DFT results

* P4/nmm BaHBr(101) on R-3m RbLuO2(0001): r2SCAN+rVV10 interface separation energy 0.13 J/m², shortest interatomic distance across the interface 3.53 angstrom, interface dipole 0.92 eV
* PrCd(111)/Ti2AlN(0001) interface: r2SCAN+rVV10 interface separation energy 2.78 J/m², shortest interatomic distance across the interface 2.76 angstrom, ΔΦ (PrCd relative to Ti2AlN) -1.08 eV
* Fe3Al2Si4(010)/SiTe2(01-11) interface: r2SCAN+rVV10 interface separation energy 1.98 J/m², shortest interatomic distance across the interface 2.27 angstrom, ΔΦ (Fe3Al2Si4 relative to SiTe2) -0.92 eV
* CoGe2(111)/BeTe(100) interface, coincidence cell 2: r2SCAN+rVV10 (remark: this method failed a lab check: work of separation) interface separation energy 1.04 J/m²
* ZrPtGe(001)/MoP(10-10) interface: r2SCAN+rVV10 interface separation energy 2.71 J/m², shortest interatomic distance across the interface 2.36 angstrom, ΔΦ (ZrPtGe relative to MoP) -0.67 eV
* YSe(100)/Ti5Al2C3(0001) interface: r2SCAN+rVV10 interface separation energy 2.12 J/m², shortest interatomic distance across the interface 2.63 angstrom, ΔΦ (YSe relative to Ti5Al2C3) -2.08 eV
* Nb4N5(001)/Ti3InN(100) interface: r2SCAN+rVV10 interface separation energy 4.19 J/m², shortest interatomic distance across the interface 2.03 angstrom, ΔΦ (Nb4N5 relative to Ti3InN) -0.63 eV
* BaO-ended BaTiO3(001) with a Pt3Sn(111) overlayer: r2SCAN+rVV10 (remark: the interface didn't stay intact; this method failed a lab check: a work of adhesion's change between two substrates) work of interfacial separation per unit area 0.91 J/m², work of adhesion Wad (at most 2γ_metal) 0.91 J/m², contact angle θ 118 °